1. monoclinic Al$_2$Ag$_2$Te$_3$S in C2, substitutional chromium on the aluminum site (Cr$_\text{Al}$): r2SCAN+rVV10 with HSE06 band edges number of unpaired electrons (q = +1) 2, number of unpaired electrons (q = 0) 3, number of unpaired electrons (q = -1) 4, number of unpaired electrons (q = -2) 5
2. Hf3Rh2Ga3 in P-62m: r2SCAN meta-GGA 4p orbital population per Ga atom (occupied states) 2.3, DOS-weighted average of E − E$_F$ over occupied Ga 4p states -3.00 eV